Calculated properties

rocksalt lead monotelluride (PbTe), at 3 GPa by PBEsol => average linear thermal expansion coefficient at room temperature 12.31 ppm/K, thermodynamic Grüneisen parameter γth at room temperature 1.661, Cp(300 K) 50.12 J/(mol K), entropy at 298.15 K 103.26 J/(mol K) [experimental value: PbTe (Fm-3m) at ambient pressure: heat capacity = 50.7 J/(mol K); PbTe (altaite, Fm-3m) at ambient pressure: standard entropy = 110 J/(mol K) (298.15 K); PbTe (rock-salt, Fm-3m) at ambient pressure: linear thermal expansion coefficient = 20 10⁻⁶/K (300 K); PbTe (rocksalt, Fm-3m) at ambient pressure: Grüneisen parameter = 2.03 (temperature-independent value, diffraction)]
rock-salt NbC (space group Fm-3m), at 5 GPa by PBEsol => average linear thermal expansion coefficient at room temperature 5.096 ppm/K, thermodynamic Grüneisen parameter γth at room temperature 1.863, Cp(300 K) 37.02 J/(mol K), entropy at 298.15 K 34.14 J/(mol K) [experimental value: NbC (Fm-3m) at ambient pressure: heat capacity = 36.23 J/(mol K) (single crystal, 298 K), standard entropy = 35.4 J/(mol K) (298 K); NbC (fcc, Fm-3m) at ambient pressure: linear thermal expansion coefficient = 6.7 10⁻⁶/K]